First-principles data

Compound	Symmetry	Method	Result
C3Cr2La2	C2/m, no. 12	DFT-r2SCAN	absolute value of eQV_zz/h at the chromium nucleus 16.4 MHz; max. NQR freq. (Cr) 8.95 MHz
SrRuRhB2	I-4m2	DFT-r2SCAN	absolute value of eQV_zz/h at the ruthenium nucleus 143 MHz; max. NQR freq. (Ru) 42.8 MHz; main component Vzz of the EFG tensor at Rh 11.4 ×10²¹ V/m²; quadrupole asymmetry parameter for rhodium 0.00; main component Vzz of the EFG tensor at B 1.60 ×10²¹ V/m²; quadrupole asymmetry parameter for boron 0.23